{"compound": "NaZn2AlSe3S", "space_group": "Cm", "method": "r²SCAN", "static dielectric constant ε0": 8.3}
{"compound": "BaP10", "space_group": "Cmc21", "system": "O substituting for P (O_{P}), site 4a at 0 0.19 0.58, in the growth that favours it most", "method": "r²SCAN with HSE06 band edges", "formation energy at the VBM for charge state +1 [eV]": 0.98, "formation energy at the VBM for charge state 0 [eV]": 2.24, "formation energy at the VBM for charge state -1 [eV]": 3.10}
{"compound": "TlCeCdTe3", "space_group": "Cmcm", "method": "r²SCAN+rVV10", "zz component of the Tl electric-field-gradient tensor in its principal axis system [×10²¹ V/m²]": -4.85, "ηQ(Tl)": 0.18, "zz component of the Cd electric-field-gradient tensor in its principal axis system [×10²¹ V/m²]": -4.72, "ηQ(Cd)": 0.33}
{"compound": "CuAuCdGeS3Te", "space_group": "P1", "method": "r²SCAN", "lowest Γ-point phonon frequency excluding acoustic modes (imaginary reported as negative) [cm⁻¹]": 37.10}
{"compound": "SrAs3 (strontium triarsenide)", "space_group": "C2/m", "system": "pair of As_Sr and Sr_As antisite defects, charge: 0", "method": "r²SCAN+rVV10", "remark": "ends as another defect, in which an exchanged atom lies far from the site that it was given", "formation energy of a close antisite pair [eV]": 2.18}
{"compound": "BiAsO4 (bismuth arsenate)", "space_group": "Cmcm", "method": "r²SCAN", "theoretical minimum vertical band gap in the presence of SOC [eV]": 3.56}
{"compound": "Na3Be2F8", "space_group": "R-3m", "method": "r²SCAN", "saturation magnetization [T]": 0.082, "Fermi-level spin polarization [%]": -100}
{"compound": "Lu2S3 (lutetium sulfide)", "space_group": "C2/c", "method": "GGA-PBEsol", "average volume per atom [Å3/atom]": 23.1}
{"compound": "C13H9NO3", "space_group": "P-1", "method": "r²SCAN+rVV10", "average C Bader charge [e]": 0.30, "average O Bader charge [e]": -1.19, "average N Bader charge [e]": -1.28}
{"compound": "Fr2Zn2Se3", "space_group": "C2/m", "method": "r²SCAN+rVV10", "3d-projected electron count per Zn site in the occupied bands": 10, "barycentre of the filled part of the Zn 3d band referenced to the valence band edge Ev [eV]": -6.75, "4p-projected electron count per Se site in the occupied bands": 5.3, "barycentre of the filled part of the Se 4p band referenced to the valence band edge Ev [eV]": -2.10}
{"compound": "Rh2CuAl8", "space_group": "C2/m", "method": "r²SCAN", "remark": "metallic, and in good metals electrons carry most of the heat", "B/G": 2.78, "longitudinal speed of sound [km/s]": 6.27, "transverse elastic wave velocity vt [km/s]": 3.09, "average speed of sound [km/s]": 3.47, "TD [K]": 420, "minimum lattice thermal conductivity [W m⁻¹ K⁻¹]": 1.1}
{"compound": "TaV2AuN", "space_group": "P4/mmm", "method": "r²SCAN+SOC", "magnetocrystalline anisotropy constant [MJ/m³]": 2.17, "E_MAE [meV per magnetic atom]": 0.46}